As2Hg (space group No. 14) by r2SCAN meta-GGA → magnetic moment per formula unit 0.00 μB
Eu3NNa (space group No. 194) by r2SCAN meta-GGA → magnetic moment per formula unit 0.00 μB
CrHfN2 (space group No. 156) by DFT (PBEsol) (remark: another spin order may be lower) → magnetic moment per formula unit 2.22 μB
PbLu2O4 (space group Pnma) by r2SCAN meta-GGA → magnetic moment per formula unit 0.00 μB